| Compound | Symmetry | Method | Result |
|---|---|---|---|
| trigonal As3Ga2In4P3 | P3m1, no. 156 | PBEsol | unit-cell volume (Z = 1) 299.3 Å³ |
| monoclinic Au5Sb | C2/m, no. 12 | r²SCAN | unit-cell volume 225.0 Å³; number of atoms in the cell 12 |
| rhombohedral CdHgSTe | R3m, no. 160 | PET-OMAD-S (machine-learned potential) | unit-cell volume (hexagonal axes) 355.1 Å³; number of atoms in the cell 12; volume per atom 29.59 Å³ |
| tetragonal InLuO3 | I4/mcm, no. 140 | PBE | unit-cell volume (20 atoms) 266.4 Å³ |
| orthorhombic Au3InSn | Pmmn, no. 59 | r²SCAN | unit-cell volume (10 atoms) 212.4 Å³; volume per atom 21.24 Å³ |
| monoclinic AsTe5Y6 | C2/m, no. 12 | r²SCAN+rVV10 | unit-cell volume 679.4 Å³; number of formula units Z 2 |
| wurtzite ClLi | - | PBE+D3(BJ) | unit-cell volume 79.23 Å³; number of atoms in the cell 4; volume per atom 19.81 Å³ |
| hexagonal CIn2Mo2 | P6_3/mmc, no. 194 | PBEsol | unit-cell volume 162.3 Å³; number of atoms in the cell 10 |
| Nb3ZnH | P42/mmc | r²SCAN | unit-cell volume (10 atoms) 143.7 Å³ |
| CsPbBr3 | R-3c | PET-OMAD-S (machine-learned potential) | unit-cell volume (hexagonal axes, Z = 6) 1181 Å³; volume per atom 39.38 Å³ |
| hexagonal ordered In0.5Ga0.5S | P-6m2, no. 187 | PET-OMat-S+D3(BJ) (machine-learned potential) | unit-cell volume 190.7 Å³; number of atoms in the cell 8; volume per atom 23.83 Å³ |
| BaAl5 | P6/mmm | HSE06 | unit-cell volume 138.2 Å³; number of atoms in the cell 6; volume per atom 23.04 Å³ |
| rhombohedral Br6CdK2Sn | R3, no. 146 | r²SCAN+rVV10 | unit-cell volume (hexagonal axes, 30 atoms) 1008 Å³ |
| CrLiO6Si2 pyroxene | C2/c, no. 15 | PBE | unit-cell volume 420.0 Å³; number of formula units Z 4 |
| CdLa3Y2 | P4/mmm | PBEsol | unit-cell volume 190.1 Å³; number of atoms in the cell 6 |
| tetragonal F2O3SnSr2 | P4/nmm, no. 129 | PBEsol | unit-cell volume (16 atoms) 241.2 Å³; volume per atom 15.07 Å³ |
| orthorhombic S10Ta3V | Amm2, no. 38 | PBEsol | unit-cell volume (Z = 2) 758.3 Å³; volume per atom 27.08 Å³ |
| cubic Cs2IrLiO6 | Fm-3m, no. 225 | PBEsol | unit-cell volume (Z = 4) 594.6 Å³; volume per atom 14.87 Å³ |
| trigonal As2MoNb | P-3m1, no. 164 | PET-MAD-S 1.6 (machine-learned potential) | unit-cell volume 67.50 Å³; number of atoms in the cell 4; volume per atom 16.88 Å³ |
| hexagonal InPd2Zr | P6_3/mmc, no. 194 | r²SCAN | unit-cell volume 148.6 Å³; number of atoms in the cell 8 |
| rhombohedral Ag3K2P2Rb | R-3m, no. 166 | r²SCAN+rVV10 | unit-cell volume (hexagonal axes, 24 atoms) 628.3 Å³ |
| monoclinic Cd3MgTe4 | Cm, no. 8 | PBEsol | unit-cell volume 539.8 Å³; number of formula units Z 2 |
| Co3RuAl4 | Im-3m | r²SCAN | unit-cell volume 189.1 Å³; number of atoms in the cell 16 |
| orthorhombic Ba3Br2SiTe4 | Cmc2_1, no. 36 | r²SCAN | unit-cell volume 1637 Å³; number of atoms in the cell 40 |
| rhombohedral CCl6In4O | R3m, no. 160 | rev-vdW-DF2 | unit-cell volume (hexagonal axes, Z = 3) 1093 Å³; volume per atom 30.36 Å³ |
| rhombohedral In2STe | R-3m, no. 166 | PET-OMAD-S (machine-learned potential) | unit-cell volume (hexagonal axes) 304.7 Å³; number of formula units Z 3 |
| orthorhombic AsIn3PSb | Cmc2_1, no. 36 | PBE | unit-cell volume 614.6 Å³; number of formula units Z 4; volume per atom 25.61 Å³ |
| cubic Cr3Ge | Pm-3n, no. 223 | PBEsol | unit-cell volume (8 atoms) 92.80 Å³ |
| Ga2Al2GeO8 | C2/m | r²SCAN | unit-cell volume 267.0 Å³; number of formula units Z 2 |
| tetragonal AlOs4Si3 | I4/mmm, no. 139 | r²SCAN | unit-cell volume 204.5 Å³; number of formula units Z 2 |
| monoclinic Ga3Pt7 | C2/m, no. 12 | r²SCAN | unit-cell volume (20 atoms) 299.2 Å³; volume per atom 14.96 Å³ |
| PrRhS3 | Pnma | r²SCAN | unit-cell volume 394.8 Å³; number of formula units Z 4 |